Calculated properties

C$_{2}$H$_{8}$CdI$_{2}$N$_{4}$O$_{2}$ (P2$_{1}$/c, monoclinic)
functional: r2SCAN+rVV10
remark: doubtful: it includes the strain energy of another functional's geometry
energy of formation: -0.6 eV per atom

Mg$_{2}$Bi$_{3}$Sb$_{3}$O$_{14}$ (R$\bar{3}$m, rhombohedral)
functional: r²SCAN
energy above hull: 7 meV/atom
cohesive energy: 4.40 eV/atom
density: 7.49 g/cm³
formation energy with spin-orbit coupling: -1.701 eV/atom

In$_{3}$Ni$_{12}$Ta (P4/mmm, tetragonal)
functional: r²SCAN
electrons per atom (filled shells, Ta 5d): 4.1
band centre from the Fermi level (filled shells, Ta 5d): -3.47 eV
electrons per atom (filled shells, Ni 3d): 8.9
band centre from the Fermi level (filled shells, Ni 3d): -1.81 eV
electrons per atom (filled shells, In 5s): 1.3
band centre from the Fermi level (filled shells, In 5s): -6.66 eV

ScNbO$_{4}$ (scandium niobate) (C2/m, monoclinic), temperature: 300 K
functional: r²SCAN
lattice thermal conductivity: 9.3 W/(m K)
isotopically pure lattice thermal conductivity: 9.3 W/(m K)
lattice thermal conductivity in 100 nm grains: 6.2 W/(m K)
lattice thermal diffusivity: 4.1 mm²/s
isochoric heat capacity: 2.27 MJ/(m³ K)
heat capacity weighted anharmonic linewidth percent of frequency: 2.1

Zn$_{3}$IrY$_{4}$ (P4/mmm, tetragonal)
functional: r²SCAN
resistivity times mean free path along worst axis: 19.8 ×10⁻¹⁶ Ω m²

Sr6P3N (R-3), holes
functional: r2SCAN + spin-orbit coupling
remark: The undoped crystal's own electrons and holes change the coefficient by 10 μV/K or more up to 10¹⁸ per cm³ at 900 K, and the second set's often at heavier doping and lower temperature too. Those values hang on the gap, and on giving electrons and holes the same relaxation time. r2SCAN usually makes a gap too narrow; The holes are so heavy that they may hop rather than move in bands, which the calculation assumes
highest power factor over relaxation time (300 K): 3.7 ×10¹⁰ W/(m K² s)
highest power factor over relaxation time (600 K): 3.3 ×10¹⁰ W/(m K² s)

Ti2Ru (I4/mmm)
functional: r²SCAN
mean Bader charge (Ti): 0.89 e
mean Bader charge (Ru): -1.74 e

Cd$_{4}$ZnS$_{5}$ (I$\bar{4}$, tetragonal)
functional: r²SCAN
energy of formation: -0.8 eV per atom